Simulation summary

When Ag$_3$TaO$_4$ [C2/c] is calculated with r²SCAN, the calculated direct band gap is 1.52 eV and the calculated fundamental gap including spin–orbit effects is 1.09 eV.
We ran HSE06 on CrAsS$_4$ [C2/m] and found that its calculated direct band gap is 0.63 eV.
When CeNbN$_3$ [P2$_1$/m] is calculated with HSE06, the calculated direct band gap is 2.14 eV and the calculated fundamental gap including spin–orbit effects is 2.05 eV.
We ran HSE06 on Cs$_2$SrSnBr$_6$ [P4/mmm] and found that its calculated direct band gap is 1.74 eV, its calculated fundamental gap including spin–orbit effects is 1.49 eV and its calculated direct band gap with SOC is 1.49 eV.
When Sb$_2$OS$_2$ [P4/nmm] is calculated with HSE06, the calculated direct band gap is 0.47 eV, the calculated fundamental gap including spin–orbit effects is 0.29 eV and the calculated direct band gap with SOC is 0.29 eV.
We ran HSE06 on Ca$_5$SiO$_4$(PO$_4$)$_2$ [P2$_1$2$_1$2$_1$] and found that its calculated direct band gap is 6.67 eV and its calculated fundamental gap including spin–orbit effects is 6.63 eV. Experimentally, Ca5SiO4(PO4)2 (Pnma) has an optical gap of 5.16 eV (powder, diffuse reflectance).
We ran HSE06 on K$_3$LiPu$_2$Se$_6$ [C2/m] and found that its calculated direct band gap is 1.35 eV.
We ran HSE06 on Cd$_2$SbAs$_2$I [C2/c] and found that its calculated direct band gap is 1.94 eV.